Computed values

## Bi7 Nb3 O18 in P1, #1, chlorine substitutional on oxygen, Wyck. 1a, frac. coords. 0.12 0.5 0.43, most defect-favoring growth limit
r2SCAN with HSE06 band edges results
remark: further charges may be stable
ΔHf (EF = E_VBM + Eg/2): 1.60 eV

## LiPF6 in R-3
r2SCAN shifted to the HSE06 gap results
static refractive index n(0): 1.37
high-frequency dielectric constant ε∞: 1.88
refractive index at 589 nm: 1.37
double refraction at long wavelengths: 0.000
refractive-index anisotropy at 589 nm: 0.001
Abbe number (νd): 160

## CH5PO3N2 in P-1, #2
r2SCAN+rVV10 results
∂Eg/∂p: -69.0 meV/GPa
computed dE_g/d ln V: 1.07 eV
computed hydrostatic deformation potential of the lowest direct gap (dE/d ln V): 1.07 eV
K: 15.5 GPa

## glassy Bi22.4W11O66.6
r2SCAN+rVV10 results
remark: a learned potential made the glass; the cells have voids; this method failed its lab check; its conductivities tend to be low
thermal diffusivity at room temperature: 0.220 mm²/s

## B2 Ge2 O5 in P1, #1, for T = 600 K
r2SCAN results
median phonon MFP for thermal transport: 20 nm
median group velocity of heat-carrying phonons: 3.0 km s⁻¹
median lifetime of heat-carrying phonons: 5.4 ps

## Hg2SO4 in P2/c
r2SCAN+rVV10 and r2SCAN results
strongest infrared line wavenumber: 927 cm^-1
highest infrared intensity among the vibrational modes: 1556 km/mol
summed IR intensity ΣI_IR: 5117 km/mol
highest polar LO phonon frequency: 1226 cm^-1

## Mg1 O4 Te1 in P2/c, #13, for T = 600 K
r2SCAN results
cubic force at classical thermal amplitudes (% of harmonic): 19
percentage contribution of four-phonon processes to the scattering of heat-carrying phonons: 6
tunnelling contribution as a percentage of thermal conductivity: 8

## In2 Mg1 Te4 in R-3m, #166, for T = 300 K
r2SCAN+rVV10 results
median phonon MFP for thermal transport: 40 nm
median group velocity of heat-carrying phonons: 1.5 km s⁻¹
median lifetime of heat-carrying phonons: 23 ps

## Ac1 O2 P1 Pu1 in Cmcm, #63
r2SCAN results
mh* (∥ a): 0.15 m0
effective mass of holes in the c direction: 0.67 m0
b-axis hole effective mass: 6.4 m0

## PtS2 in P63mc
r2SCAN and r2SCAN+rVV10 results
remark: signs depend on the cell's orientation
ionic contribution to the clamped EO tensor element r33: 0.29 pm/V
ionic contribution to the clamped EO tensor element r51: 0.04 pm/V
ionic contribution to the clamped EO tensor element r13: 0.04 pm/V

## S1 Se7 Zn8 in F-43m, #216, iron substitutional on zinc, 16e site at (0.62, 0.62, 0.62), most favorable growth conditions for the defect
r2SCAN with HSE06 band edges results
ΔHf (EF = E_VBM + Eg/2): 0.31 eV

## C6H4BrNO2Pb in C2/c, #15
r2SCAN+rVV10 results
stiffness matrix element C46: -9.9 GPa